{"compound": "ordered Hg0.2Zn0.8S", "space_group": "I-4m2, tetragonal", "method": "PET-MAD-S 1.6+D3(BJ) (machine-learned potential)", "conventional cell volume [Å³]": 408.6, "number of atoms in the cell": 20}
{"compound": "CsO4Br", "space_group": "I41/amd, tetragonal", "method": "sX-LDA", "cell volume [Å³]": 436.2, "number of formula units Z": 4, "volume per atom [Å³]": 18.17}
{"compound": "La8Sb3As2S3", "space_group": "C2/m", "method": "DFT (r2SCAN)", "cell volume (Z = 2) [Å³]": 972.7}
{"compound": "barium cyanamide", "space_group": "P3121, trigonal", "method": "DFT (r2SCAN)", "unit cell volume [Å³]": 199.6, "number of formula units Z": 3, "volume per atom [Å³]": 16.63}
{"compound": "yttrium monoselenide", "space_group": "Immm, orthorhombic", "method": "PET-MAD-S 1.6 (machine-learned potential)", "unit cell volume (4 atoms) [Å³]": 95.60}
{"compound": "Ga4Zn5Au", "space_group": "R-3m, rhombohedral", "method": "SevenNet-l3i5 (machine-learned potential)", "volume of the unit cell (hexagonal axes) [Å³]": 515.9, "number of atoms in the cell": 30, "volume per atom [Å³]": 17.20}
{"compound": "Al3CuRh2", "space_group": "P4/mmm, tetragonal", "method": "LAK", "unit cell volume (6 atoms) [Å³]": 81.02}
{"compound": "In4Zn2SeS7", "space_group": "Pm, monoclinic", "method": "MACE-MPA-0+D3(BJ) (machine-learned potential)", "volume of the unit cell [Å³]": 324.2, "number of formula units Z": 1, "volume per atom [Å³]": 23.16}
{"compound": "Ti2CuAlPt", "space_group": "Amm2", "method": "PET-OMat-S (machine-learned potential)", "unit cell volume (20 atoms) [Å³]": 298.9}
{"compound": "InGa2TeSe2", "space_group": "P3m1", "method": "HSE06+D3", "unit cell volume (Z = 2) [Å³]": 344.3}
{"compound": "SrCuTeF", "space_group": "P4/nmm", "method": "hybrid DFT (HSE06)", "conventional cell volume (8 atoms) [Å³]": 167.8}
{"compound": "RbTe2O6", "space_group": "Fd-3m, cubic", "method": "MACE-MPA-0 (machine-learned potential)", "cell volume (72 atoms) [Å³]": 1171}
{"compound": "SrEu(SO3)2", "space_group": "Pm", "method": "r2SCAN+rVV10", "cell volume [Å³]": 137.4, "number of formula units Z": 1}
{"compound": "FeB-type TiSi", "space_group": "Pnma", "method": "AM05", "unit-cell volume [Å³]": 116.2, "number of atoms in the cell": 8}
{"compound": "NiMo2Ti3", "space_group": "P4/mmm, tetragonal", "method": "DFT (PBEsol)", "unit cell volume (Z = 1) [Å³]": 87.65}
{"compound": "LaHf2Al4", "space_group": "I4/mmm", "method": "TPSS", "conventional cell volume [Å³]": 291.1, "number of atoms in the cell": 14, "volume per atom [Å³]": 20.80}
{"compound": "GaAl2N2As", "space_group": "P3m1", "method": "DFT (PBEsol)", "volume of the conventional unit cell (12 atoms) [Å³]": 166.6, "volume per atom [Å³]": 13.88}
{"compound": "B2 RhY", "method": "revPBE", "volume of the conventional unit cell (2 atoms) [Å³]": 41.23}
{"compound": "Sr2SnGe2", "space_group": "P4/mbm", "method": "DFT (r2SCAN)", "unit cell volume [Å³]": 277.6, "number of atoms in the cell": 10, "volume per atom [Å³]": 27.76}
{"compound": "TlAsO2", "space_group": "Pbcm, orthorhombic", "method": "r2SCAN+rVV10", "unit cell volume [Å³]": 287.4, "number of atoms in the cell": 16}
{"compound": "NiAs-type SnPt", "method": "PBE0", "volume of the unit cell (4 atoms) [Å³]": 80.60}
{"compound": "La2AcO4Br", "space_group": "P4/mmm, tetragonal", "method": "SevenNet-l3i5 (machine-learned potential)", "conventional cell volume (Z = 1) [Å³]": 169.4}
{"compound": "KNaLiLaI6", "space_group": "R3", "method": "MACE-MPA-0 (machine-learned potential)", "volume of the unit cell (hexagonal axes, Z = 3) [Å³]": 1287}
{"compound": "Bi2MnTe4", "space_group": "R-3m", "method": "r2SCAN+D4", "cell volume V (hexagonal axes) [Å³]": 676.8, "number of formula units Z": 3}
{"compound": "CaLa4Y5", "space_group": "C2/m", "method": "DFT (r2SCAN)", "unit cell volume [Å³]": 719.2, "number of atoms in the cell": 20, "volume per atom [Å³]": 35.96}
{"compound": "Fe3Co", "space_group": "Pmma", "method": "DFT (PBEsol)", "conventional cell volume (8 atoms) [Å³]": 87.77, "volume per atom [Å³]": 10.97}
{"compound": "ReZr5Ba24O36", "space_group": "P-3, trigonal", "method": "DFT (r2SCAN)", "cell volume V [Å³]": 1206, "number of atoms in the cell": 66}
{"compound": "ZnRh2Mo", "space_group": "Pmmm, orthorhombic", "method": "r2SCAN-L", "unit cell volume (Z = 1) [Å³]": 57.35}
{"compound": "TaNbCN", "space_group": "P3m1", "method": "DFT (PBEsol)", "conventional cell volume [Å³]": 53.32, "number of atoms in the cell": 4}
{"compound": "ordered W2.5Mo0.5Cr2", "space_group": "P4/mmm, tetragonal", "method": "DFT (r2SCAN)", "unit cell volume [Å³]": 141.0, "number of atoms in the cell": 10}
{"compound": "RaPoO3", "space_group": "R3c", "method": "r2SCAN+rVV10", "unit-cell volume (hexagonal axes, 30 atoms) [Å³]": 532.2}
{"compound": "Zn2AuBaGe", "space_group": "I4mm, tetragonal", "method": "DFT (r2SCAN)", "unit cell volume (Z = 2) [Å³]": 220.4}